DFT results

We ran r2SCAN meta-GGA on Lu<sub>2</sub>CoGa<sub>3</sub> in P-3m1 and found that its partial DOS of Lu 5d states at E<sub>F</sub> per eV and Lu atom is 0.35, its partial DOS of Lu 4f states at E<sub>F</sub> per eV and Lu atom is 0.002, its partial DOS of Co 3d states at E<sub>F</sub> per eV and Co atom is 0.49, its partial DOS of Ga 4s states at E<sub>F</sub> per eV and Ga atom is 0.014 and its partial DOS of Ga 4p states at E<sub>F</sub> per eV and Ga atom is 0.11.
When YbCu<sub>4</sub>In in F-43m is calculated with r2SCAN meta-GGA, the partial DOS of Yb 5d states at E<sub>F</sub> per eV and Yb atom is 0.43, the partial DOS of Yb 4f states at E<sub>F</sub> per eV and Yb atom is 1.55, the partial DOS of Cu 3d states at E<sub>F</sub> per eV and Cu atom is 0.098, the partial DOS of In 5s states at E<sub>F</sub> per eV and In atom is 0.039 and the partial DOS of In 5p states at E<sub>F</sub> per eV and In atom is 0.75.
We ran r2SCAN meta-GGA on Ca<sub>2</sub>Pt<sub>5</sub>Au<sub>5</sub> in Pmmm and found that its partial DOS of Ca 3d states at E<sub>F</sub> per eV and Ca atom is 0.077, its partial DOS of Pt 5d states at E<sub>F</sub> per eV and Pt atom is 0.55 and its partial DOS of Au 5d states at E<sub>F</sub> per eV and Au atom is 0.11.
When Ti<sub>8</sub>AlC<sub>4</sub> in I4/m is calculated with r2SCAN meta-GGA, the partial DOS of Ti 3d states at E<sub>F</sub> per eV and Ti atom is 0.84, the partial DOS of Al 3p states at E<sub>F</sub> per eV and Al atom is 0.14 and the partial DOS of C 2p states at E<sub>F</sub> per eV and C atom is 0.050.